Computed values

[DFT (r2SCAN)] NbNi6Zr in #187: shear modulus = 86.0 GPa, modulus of elasticity in tension = 227 GPa, Poisson's ratio (μ) = 0.32, density = 8.98 g/cm3, inverse volume compressibility = 210 GPa, universal anisotropy = 0.33
[r2SCAN+rVV10] Cl2CrF in #71: shear modulus = 26 GPa, modulus of elasticity in tension = 62 GPa
[DFT (r2SCAN)] CHfNTa in #160: shear modulus = 186 GPa, modulus of elasticity in tension = 461 GPa, Poisson's ratio (μ) = 0.24, density = 14 g/cm3, inverse volume compressibility = 298 GPa, universal anisotropy = 0.21
[r2SCAN+rVV10] C22H28Cd3N2O14P2 in #2: shear modulus = 13.8 GPa, modulus of elasticity in tension = 36.1 GPa, Poisson's ratio (μ) = 0.31, density = 2.48 g/cm3, inverse volume compressibility = 25.9 GPa, universal anisotropy = 2.4
[DFT (r2SCAN)] Y2Co2Al in Immm: shear modulus = 35.7 GPa, modulus of elasticity in tension = 94 GPa
[DFT (r2SCAN)] TiTa2B2 in P4/mbm: shear modulus = 178 GPa, modulus of elasticity in tension = 430 GPa, Poisson's ratio (μ) = 0.21, density = 11.8 g/cm3, inverse volume compressibility = 247 GPa, universal anisotropy = 0.11
[DFT (r2SCAN)] Ti3CrC2As2 in P3m1: shear modulus = 107 GPa, modulus of elasticity in tension = 264 GPa, Poisson's ratio (μ) = 0.24, density = 5.94 g/cm3, inverse volume compressibility = 166 GPa, universal anisotropy = 0.55
[DFT (r2SCAN)] ordered In0.25Ga0.75N in #8: shear modulus = 92 GPa, modulus of elasticity in tension = 235 GPa
[r2SCAN+rVV10] CuIn3Sb2Te2 in #115: shear modulus = 21.5 GPa, modulus of elasticity in tension = 56.3 GPa, Poisson's ratio (μ) = 0.31, density = 5.84 g/cm3, inverse volume compressibility = 48.6 GPa, universal anisotropy = 0.72
[DFT (r2SCAN)] As3Ni4Sn in #187: shear modulus = 53 GPa, modulus of elasticity in tension = 141 GPa
[DFT (r2SCAN)] Ba2Cu3F2O4 in #139: shear modulus = 27.9 GPa, modulus of elasticity in tension = 73.7 GPa, Poisson's ratio (μ) = 0.32, density = 5.84 g/cm3, inverse volume compressibility = 41.0 GPa, universal anisotropy = 7.9
[DFT (r2SCAN)] GaPt4Sc2Si in #38: shear modulus = 67.7 GPa, modulus of elasticity in tension = 180 GPa, Poisson's ratio (μ) = 0.33, density = 12.4 g/cm3, inverse volume compressibility = 175 GPa, universal anisotropy = 1.4
[DFT (r2SCAN)] Cu3MgCr8Se16 in R3m: shear modulus = 27.0 GPa, modulus of elasticity in tension = 72.6 GPa, Poisson's ratio (μ) = 0.34, density = 5.49 g/cm3, inverse volume compressibility = 77.2 GPa, universal anisotropy = 0.02
[DFT (r2SCAN)] CaMgPb in Pnma: shear modulus = 31.4 GPa, modulus of elasticity in tension = 75.0 GPa, Poisson's ratio (μ) = 0.19, density = 5.42 g/cm3, inverse volume compressibility = 40.6 GPa, universal anisotropy = 0.08
[DFT (r2SCAN)] Dy4PdGa12 in Im-3m: shear modulus = 60.3 GPa, modulus of elasticity in tension = 147 GPa, Poisson's ratio (μ) = 0.22, density = 8.46 g/cm3, inverse volume compressibility = 88.3 GPa, universal anisotropy = 0.01
[r2SCAN+U] Ba2CaCo8O14Y in #1: shear modulus = 35.3 GPa, modulus of elasticity in tension = 96.1 GPa, Poisson's ratio (μ) = 0.36, density = 5.15 g/cm3, inverse volume compressibility = 113 GPa, universal anisotropy = 0.19
[DFT-PBEsol] In2Y3Zn in #123: shear modulus = 36 GPa, modulus of elasticity in tension = 92 GPa
[DFT (r2SCAN)] K2S6Tc3 in #15: shear modulus = 21.0 GPa, modulus of elasticity in tension = 53.3 GPa, Poisson's ratio (μ) = 0.27, density = 3.90 g/cm3, inverse volume compressibility = 38.1 GPa, universal anisotropy = 0.46
[DFT (r2SCAN)] Ti3VAl2N2 in P3m1: shear modulus = 131 GPa, modulus of elasticity in tension = 310 GPa
[DFT (r2SCAN)] Cu3Ir3S8 in R-3m: shear modulus = 38.0 GPa, modulus of elasticity in tension = 103 GPa, Poisson's ratio (μ) = 0.35, density = 7.16 g/cm3, inverse volume compressibility = 114 GPa, universal anisotropy = 0.38
[DFT (r2SCAN)] PTi3 in #63: shear modulus = 72 GPa, modulus of elasticity in tension = 185 GPa
[DFT (r2SCAN)] H6Hf4O5 in #11: shear modulus = 108 GPa, modulus of elasticity in tension = 274 GPa
[DFT (r2SCAN)] CoGa2Y8 in #12: shear modulus = 23.3 GPa, modulus of elasticity in tension = 60.6 GPa, Poisson's ratio (μ) = 0.30, density = 5.14 g/cm3, inverse volume compressibility = 50.6 GPa, universal anisotropy = 1.7
[DFT (r2SCAN)] GaIn2PdPt2Zr3 in #38: shear modulus = 66.9 GPa, modulus of elasticity in tension = 175 GPa, Poisson's ratio (μ) = 0.30, density = 10.5 g/cm3, inverse volume compressibility = 148 GPa, universal anisotropy = 0.43